r2SCAN+rVV10 run on C8H8O2S2 (P-1) finished: mean Bader charge (C) = 0.14 e, mean Bader charge (H) = 0.10 e, mean Bader charge (O) = -1.17 e, mean Bader charge (S) = 0.24 e
DFT-r2SCAN run on LaCu₃Zn (No. 107) finished: mean Bader charge (La) = 1.53 e, mean Bader charge (Cu) = -0.43 e, mean Bader charge (Zn) = -0.23 e